Computed values

formula & symmetry & theory & result \\
\hline
FeFr$_3$F$_6$ & Fm$\bar{3}$m, No. 225 & r2SCAN+U & sizes of spin moments (with spin-orbit coupling, Fe) 4.09 μB \\
CrTiF6 & P-1 & r2SCAN+U & volume 12.5 Å³ per atom \\